Simulation summary

crystal, symmetry, method, remark, result
V2Zn3HgGa2, "Fmmm, orthorhombic", r2SCAN+SOC, -, unit-cell volume (32 atoms) 470.1 Å³
NbSi2 (niobium disilicide), "Cmcm, orthorhombic", LDA, -, unit-cell volume 176.2 Å³; number of formula units Z 4; volume per atom 14.68 Å³
zincblende scandium nitride, "F-43m, cubic", PBEsol, -, unit-cell volume 113.9 Å³; number of formula units Z 4; volume per atom 14.24 Å³
AsTe, Fm-3m, HISS, -, unit-cell volume 199.5 Å³; number of formula units Z 4; volume per atom 24.93 Å³
Na2VO(SO4)2, "P2_12_12_1, orthorhombic", r2SCAN+U, -, unit-cell volume 716.8 Å³; number of formula units Z 4
Cr2Fe, Fmmm, PBEsol, -, unit-cell volume 131.7 Å³; number of formula units Z 4
NaLi2NbO4, "Pc, monoclinic", HSE06, -, unit-cell volume (Z = 2) 203.0 Å³; volume per atom 12.69 Å³
Co3Pd2Ni3, R3m, r²SCAN, -, unit-cell volume (hexagonal axes) 286.0 Å³; number of atoms in the cell 24
CoNi, "R-3m, rhombohedral", SevenNet-0 (machine-learned potential), -, "unit-cell volume (hexagonal axes, 6 atoms) 64.59 Å³"
AuMnS2, "C2/c, monoclinic", MACE-MPA-0 (machine-learned potential), -, unit-cell volume (Z = 4) 307.5 Å³; volume per atom 19.22 Å³
ScNb3C4, "Pm-3m, cubic", r²SCAN, -, unit-cell volume (Z = 1) 91.20 Å³
HfMo2N3, "P-3m1, trigonal", PBEsol, -, unit-cell volume (6 atoms) 62.11 Å³
SiC4H12, "I-43m, cubic", r²SCAN, -, unit-cell volume (34 atoms) 384.9 Å³
PbHfO3 (lead hafnate), "R-3, rhombohedral", PET-OMat-S (machine-learned potential), -, unit-cell volume (hexagonal axes) 538.6 Å³; number of formula units Z 6
AlNO4, P3121, PBE, -, unit-cell volume (18 atoms) 184.4 Å³
Ga2Si2O7, "C2/m, monoclinic", r²SCAN, -, unit-cell volume (22 atoms) 229.1 Å³
rocksalt ytterbium monosulfide, -, r2SCAN+rVV10, -, unit-cell volume 168.6 Å³; number of atoms in the cell 8
SrCaRuCuZn6, Cm, PET-OMat-S (machine-learned potential), -, unit-cell volume 417.0 Å³; number of formula units Z 2
RbCa2TaO5, "Immm, orthorhombic", PBEsol, -, unit-cell volume 261.0 Å³; number of atoms in the cell 18
MnNi3TeSe3, "R3m, rhombohedral", MACE-MPA-0 (machine-learned potential), -, "unit-cell volume (hexagonal axes, Z = 3) 482.0 Å³"
Na2SnBi, "P4/mmm, tetragonal", PBEsol, -, unit-cell volume 213.4 Å³; number of atoms in the cell 8
Y4Ru3Ni, "I4/mmm, tetragonal", r²SCAN, -, unit-cell volume 310.8 Å³; number of atoms in the cell 16
Cu2GaAlSe2S2, "C2, monoclinic", HSE06, -, unit-cell volume 325.8 Å³; number of formula units Z 2; volume per atom 20.36 Å³
SnSi2, "I-4m2, tetragonal", r²SCAN, -, unit-cell volume (Z = 4) 295.3 Å³
Ti7Nb6, "R-3m, rhombohedral", r²SCAN, -, unit-cell volume (hexagonal axes) 704.4 Å³; number of formula units Z 3; volume per atom 18.06 Å³
chalcopyrite AGSe, "I-42d, tetragonal", r2SCAN+rVV10, -, unit-cell volume (16 atoms) 391.5 Å³; volume per atom 24.47 Å³
BaTe3, P-421m, PET-MAD-S 1.6 (machine-learned potential), -, unit-cell volume 284.8 Å³; number of formula units Z 2
SnSi4C5, R3m, SevenNet-l3i5 (machine-learned potential), -, unit-cell volume (hexagonal axes) 348.0 Å³; number of atoms in the cell 30
CrNi2Al3, P4/mmm, PBEsol, not the ground state, unit-cell volume (6 atoms) 73.46 Å³
SrO2, Immm, r2SCAN+rVV10, -, unit-cell volume (Z = 2) 90.00 Å³
MgZrZn2, "P4/mmm, tetragonal", SOGGA, -, unit-cell volume 68.87 Å³; number of atoms in the cell 4
CaAgP, P-62m, r²SCAN, -, unit-cell volume 179.1 Å³; number of atoms in the cell 9